First-principles data

[DFT (r2SCAN)] NaNd3GeS7 in P63: isochoric heat capacity (50 K) = 70 J/(mol K), isochoric heat capacity (100 K) = 164 J/(mol K), isochoric heat capacity (200 K) = 247 J/(mol K), isochoric heat capacity (298 K) = 274 J/(mol K), isochoric heat capacity (600 K) = 293 J/(mol K), isochoric heat capacity (1000 K) = 296 J/(mol K)
[DFT (r2SCAN)] L12 Ni3Pt in Pm-3m, cubic: energy above hull = 0.0 meV/atom, cohesive energy = 5.00 eV/atom, states at Fermi level = 1.29 per eV per atom, unenhanced Sommerfeld coefficient = 12.16 mJ/(mol K²), density = 12.96 g/cm³, formation energy with spin-orbit coupling = -0.087 eV/atom
[DFT-PBEsol] cubic ScPdSn in F-43m, cubic: lowest optical phonon at the zone centre (negative if imaginary) = 154.3 cm⁻¹, mean linear thermal expansion coefficient at 300 K = 10.16 10⁻⁶/K, mean Grüneisen parameter at 300 K = 1.662, heat capacity at constant pressure at 300 K = 74.49 J/(mol K), entropy at 298.15 K = 110.40 J/(mol K)
[PBEsol+DMFT] V2AlC MAX phase: electronic heat capacity coefficient γ = 7.204 mJ/(mol K²) [experiment: Sommerfeld coefficient = 9.08 mJ/(mol K²) (MAX phase, low-temperature heat capacity)]